{"compound": "LaSrON", "space_group": "Pbcm", "method": "r²SCAN shifted to the HSE06 gap", "computed E_onset − Eg [eV]": 0.34, "photon energy at which the direct absorption coefficient reaches 10 μm⁻¹ [eV]": 3.14, "direct optical absorption coefficient α at λ = 589 nm [per μm]": 0.016, "ideal PCE at 0.5 μm absorber thickness (direct transitions only) [%]": 12.6}
{"compound": "GdCuW2O8", "space_group": "P-1", "system": "temperature: 300, mass of: Cu, mass: 7.0", "method": "Boltzmann equation in r²SCAN+U, with Cu's mass set to 7", "mean fractional linewidth ⟨Γ/ω⟩ at T = 300 K from the phonon BTE (r2SCAN+U, one element assigned a different mass) [%]": 5.19, "coherence fraction κC/κL at 300 K (r2SCAN+U, BTE, one element's mass changed) [%]": 26.25, "ratio of four-phonon to total scattering for heat-transporting modes at T = 300 K in an r2SCAN+U BTE calculation with the mass of one atomic species altered [%]": 13.3, "phonon mean free path at 50% cumulative lattice thermal conductivity at 300 K (BTE, r2SCAN+U, one element's mass changed) [nm]": 13.9}
{"compound": "Sn2NiBa", "space_group": "Cmmm", "method": "r2SCAN", "plasma energy [eV]": 4.03, "rms Fermi velocity ⟨v_F²⟩^(1/2) [×10⁵ m/s]": 5.35, "electrical resistivity times electron MFP [×10⁻¹⁶ Ω m²]": 16.7, "minimum plasma frequency [eV]": 1.82, "ωp,max [eV]": 4.88, "resistivity–mean free path product along the best axis [×10⁻¹⁶ Ω m²]": 11.8}
{"compound": "Al6Zn2Co", "space_group": "P-62m", "method": "r2SCAN", "saturation magnetic polarisation Js [T]": 0.039, "Fermi-level spin polarization [%]": 12}
{"compound": "PdTi6Ge", "space_group": "Pm-3", "method": "r2SCAN", "shear modulus of elasticity [GPa]": 62, "Young's modulus E [GPa]": 162}
{"compound": "CoSeI", "space_group": "Pmmn", "method": "r²SCAN+rVV10", "DOS at the Fermi level (SOC included) [per eV per atom]": 0.30}
{"compound": "Ac3Si2S8I", "space_group": "C2/c", "system": "Mg on Ac's site, site 8f at 0.2 0.38 0.68, in the growth that favours it most", "method": "r²SCAN+rVV10 with HSE06 band edges", "formation energy (charge +1, Fermi level at VBM) [eV]": 1.03, "formation energy (charge 0, Fermi level at VBM) [eV]": 1.97, "formation energy (charge -1, Fermi level at VBM) [eV]": 3.04}
{"compound": "C11H13CuNO6", "space_group": "P21", "method": "r²SCAN+rVV10", "bulk modulus B [GPa]": 20}
{"compound": "In2Zn2S5", "space_group": "R3m", "method": "r²SCAN + spin-orbit coupling", "remark": "The undoped crystal's own electrons and holes change the coefficient by 10 μV/K or more up to 10¹⁹ per cm³ at 600 K and up to 10¹⁹ at 900 K, and the second set's often at heavier doping and lower temperature too. Those values, of which some even have their sign reversed, hang on the gap, and on giving electrons and holes the same relaxation time. r2SCAN usually makes a gap too narrow. HSE06 gives these bands a gap of 0.85 eV", "conductivity-to-relaxation-time ratio (undoped, a direction, 300 K) [×10¹⁸ per Ω m s]": 0.0015, "conductivity-to-relaxation-time ratio (undoped, a direction, 600 K) [×10¹⁸ per Ω m s]": 0.13, "conductivity-to-relaxation-time ratio (undoped, a direction, 900 K) [×10¹⁸ per Ω m s]": 0.66, "undoped conductivity σ along lattice vector c divided by scattering time τ at 300 K [×10¹⁸ per Ω m s]": 0.0013, "undoped conductivity σ along lattice vector c divided by scattering time τ at 600 K [×10¹⁸ per Ω m s]": 0.10}
{"compound": "bridgmanite (MgSiO3)", "system": "v(Si)", "method": "r²SCAN with HSE06 band edges", "emission linewidth at 300 K for electron capture by the -3 charge state [eV]": 0.92}
{"compound": "ZnHgTe2", "space_group": "Pmn21", "method": "r²SCAN + spin-orbit coupling", "remark": "The undoped crystal's own electrons and holes change the coefficient by 10 μV/K or more up to 10¹⁸ per cm³ at 600 K and up to 10¹⁹ at 900 K, and the second set's often at heavier doping and lower temperature too. Those values, of which some even have their sign reversed, hang on the gap, and on giving electrons and holes the same relaxation time. r2SCAN usually makes a gap too narrow. HSE06 gives these bands a gap of 0.72 eV", "conductivity-to-relaxation-time ratio (undoped, a direction, 300 K) [×10¹⁸ per Ω m s]": 0.0016, "conductivity-to-relaxation-time ratio (undoped, a direction, 600 K) [×10¹⁸ per Ω m s]": 0.11, "conductivity-to-relaxation-time ratio (undoped, a direction, 900 K) [×10¹⁸ per Ω m s]": 0.51, "undoped conductivity σ along lattice vector b divided by scattering time τ at 300 K [×10¹⁸ per Ω m s]": 0.0010, "undoped conductivity σ along lattice vector b divided by scattering time τ at 600 K [×10¹⁸ per Ω m s]": 0.075, "undoped conductivity σ along lattice vector b divided by scattering time τ at 900 K [×10¹⁸ per Ω m s]": 0.39}
{"compound": "Ba3PtAu2Sb3", "space_group": "R32", "method": "SCAN+rVV10", "N(E) within ~0.2 eV of EF [states/eV per atom]": 0.202}
{"compound": "Ni5Sc", "space_group": "Cmmm", "method": "r2SCAN", "ε′(633 nm)": -4.6, "ε″(633 nm)": 25}
{"compound": "InCo2PdSb", "space_group": "P3m1", "method": "PBEsol+DMFT", "largest long-lived d-shell local moment in the paramagnetic state [Bohr magnetons]": 0.348, "maximum equal-time d-shell moment [Bohr magnetons]": 1.449, "quasiparticle mass enhancement": 1.537}
{"compound": "AlNi6Hf", "space_group": "P-6m2", "system": "on the lattice of HfNi6Sn", "method": "PBEsol", "phonon resistivity ρph perpendicular to c at T = 300 K [μΩ cm]": 42.73, "300 K lattice-scattering resistivity along c [μΩ cm]": 20.62, "e-ph coupling constant": 0.222, "electron mean free path at 300 K [nm]": 8.955}
{"compound": "BaIrSbO6", "space_group": "P312", "method": "r²SCAN+D3(BJ)", "remark": "doubtful", "electron band mass [m_0]": 3.36}
{"compound": "MnAuSb", "space_group": "P4/nmm", "method": "MACE-MPA-0 (machine-learned potential)", "remark": "not the ground state; without LO-TO splitting", "highest phonon wavenumber at q = 0 (without LO–TO splitting) [1/cm]": 172}
{"compound": "Na2PdP2O7", "space_group": "C2/c", "system": "electrons", "method": "HSE06 + spin-orbit coupling", "remark": "The electrons are so heavy that they may hop rather than move in bands, which the calculation assumes", "thermopower at 900 K for a doping level of 1e+18 cm⁻³ [uV/K]": -774, "thermopower at 900 K for a doping level of 1e+19 cm⁻³ [uV/K]": -576, "thermopower at 900 K for a doping level of 1e+20 cm⁻³ [uV/K]": -377, "thermopower at 900 K for a doping level of 1e+21 cm⁻³ [uV/K]": -172}
{"compound": "AuPd2Ti", "space_group": "Pmmn", "method": "r2SCAN", "magnitude of e²qQ/h at the Pd site [MHz]": 17.1, "highest ν_NQR(Pd) [MHz]": 5.14}
{"compound": "C7H8S", "space_group": "P21/c", "method": "r²SCAN+rVV10", "electron band mass [m_0]": 3.00}
{"compound": "In2IrNiMg4", "space_group": "P-6m2", "system": "193Ir Mössbauer spectroscopy", "method": "r2SCAN", "chemical isomer shift of Ir relative to iridium metal [mm/s]": 0.22}
{"compound": "MoBiO4Cl", "space_group": "P21/m", "method": "r²SCAN+D4", "volume per atom [Å^3/atom]": 16}
{"compound": "Ir2RhTi3", "space_group": "Cmmm", "method": "r2SCAN", "Ti 3d contribution to N(EF) in states per eV per Ti atom": 1.35, "Rh 4d contribution to N(EF) in states per eV per Rh atom": 0.50, "Ir 5d contribution to N(EF) in states per eV per Ir atom": 0.35}
{"compound": "AgCsBr2", "space_group": "Cmcm", "method": "r²SCAN+rVV10", "average on-site harmonic force constant for cesium [N/m]": 24, "average on-site harmonic force constant for silver [N/m]": 41, "average on-site harmonic force constant for bromine [N/m]": 45}